First-principles data

Fe(BF4)F [#15], (110) surface plane, outermost layer F, subsurface BF, from the bulk band edges by r2SCAN+U → surface IP 7.7 eV
LaBi2O4I [#123], (001) surface plane, outermost layer a half layer of I, subsurface Bi, from the bulk band edges by r2SCAN meta-GGA → surface IP 6.9 eV
C24H32FeN8O4 [#2] by r2SCAN+rVV10 → net spin moment 0.0 μB per atom
Ba2Au4ZnGaIn2 [#21], +2% biaxial strain in the (001) plane by DFT (PBEsol) → lowest ω_opt(Γ) (< 0 if imaginary) 23.81 cm^-1
intermetallic Mg2RhAg [#123] by r2SCAN meta-GGA → reflectance at 450 nm 47 %, reflectance at 550 nm 65 %, reflectance at 633 nm 74 %, reflectance at 650 nm 74 %
intermetallic CaLaPd2Ga2 [#164] by r2SCAN meta-GGA → elastic tensor component C11 123 GPa, elastic tensor component C12 90.1 GPa, elastic tensor component C13 50.5 GPa, elastic tensor component C33 54.6 GPa, elastic tensor component C44 18.6 GPa, elastic tensor component C14 -4.4 GPa
C15H10F6S2 [#2] by r2SCAN+rVV10 shifted to the HSE06 gap → lowest photon energy with direct absorption coefficient α_dir ≥ 1 μm⁻¹ 3.67 eV, calculated energy difference ΔE (absorption onset minus band gap) 0.00 eV, lowest photon energy with direct absorption coefficient α_dir ≥ 10 μm⁻¹ 3.67 eV, linear absorption coefficient (direct transitions, 589 nm) 0.00 per μm, limiting efficiency of a 0.5-micrometre-thick solar cell based on the direct absorption spectrum 0.6 %
Ba4N2HI [#166] by PET-OMat-S (machine-learned potential) → lowest ω_opt(Γ) (< 0 if imaginary) 23.06 cm^-1
Na4MgGe2Se6 [#5] by r2SCAN meta-GGA → hydrostatic pressure coefficient of the energy gap 18.5 meV/GPa, calculated band-gap deformation potential dE_g/d ln V -0.55 eV, calculated dE_g^dir/d ln V -0.62 eV, bulk modulus 30.0 GPa
NiCo5Se8 (nickel cobalt selenide) [#216] by r2SCAN meta-GGA → formation energy -0.3 eV/atom
intermetallic La3IrZn3 [#12] by r2SCAN meta-GGA → DOS at EF with SOC 0.83 per eV per atom, cohesive energy including spin-orbit coupling 3.65 eV/atom
intermetallic La4Pd3Pt [#25] by r2SCAN meta-GGA → DOS at EF with SOC 0.71 per eV per atom
α-distrontium divanadate, p-type conduction by r2SCAN + SOC (remark: The holes are so heavy that they may hop rather than move in bands, which the calculation assumes) → maximum power factor divided by relaxation time at room temperature 2.1 ×10¹⁰ W/(m K² s)
Ti5C4N [#71] by r2SCAN meta-GGA → mean interband ε″ (800–2500 nm) 13
RbAg(SO4)2 [P-1] by r2SCAN meta-GGA → hull distance 17 meV atom⁻¹, atomization energy per atom 4.00 eV/atom, density 3.60 g/cm³
PaPt2Zn [R-3m] by r2SCAN meta-GGA → imaginary part of the dielectric constant due to interband transitions at 3 eV 16, imaginary part of the dielectric constant due to interband transitions at 5 eV 8.5
TiNiGeSi [#6] by DFT-LDA → average DOS within approximately ±0.4 eV of the Fermi level 0.577 states/eV per atom
Hf5ZrN6 (hafnium zirconium nitride) [#156], (10-10) surface plane by the study of adsorption in HSE06+D4 (starting from r2SCAN's structures) (remark: on one of two sides that nearly tie) → E_ads(H) from HSE06+D4 -0.97 eV, ΔE_H* − ΔE_N* at the HSE06-D4 level 0.09 eV
amorphous (SnO2)0.66(ZnO)0.27(HfO2)0.07 by r2SCAN+rVV10 (remark: a learned potential made the glass) → harmonic lattice specific heat CV at 500 K 0.448 J/g·K, harmonic lattice specific heat CV at 600 K 0.462 J/g·K
RbTlRe2O8 [P-3m1] by r2SCAN+rVV10 → me* in the ab plane 2.4 m_0, me* along c 2.2 m_0
C6H12N4OS [P-1] by r2SCAN+rVV10 → minimum hydrogen–oxygen bond distance d_min 0.99 Å, minimum hydrogen–nitrogen bond distance d_min 1.01 Å, minimum carbon–hydrogen bond distance d_min 1.08 Å, minimum carbon–nitrogen bond distance d_min 1.29 Å, minimum carbon–sulfur bond distance d_min 1.69 Å
La6C2O2N [#12] by r2SCAN meta-GGA → average Bader charge of La 1.48 e, average Bader charge of C -2.01 e, average Bader charge of O -1.47 e, average Bader charge of N -1.82 e
C11H12N2O2 [#2] by r2SCAN+rVV10 shifted to the HSE06 gap → lowest photon energy with direct absorption coefficient α_dir ≥ 1 μm⁻¹ 3.97 eV, calculated energy difference ΔE (absorption onset minus band gap) 0.00 eV, lowest photon energy with direct absorption coefficient α_dir ≥ 10 μm⁻¹ 3.99 eV, linear absorption coefficient (direct transitions, 589 nm) 0.00 per μm, limiting efficiency of a 0.5-micrometre-thick solar cell based on the direct absorption spectrum 0.0 %
YWO4 (yttrium tungsten oxide) [#5] by HSE06 hybrid DFT → calculated electronic band gap 0.7 eV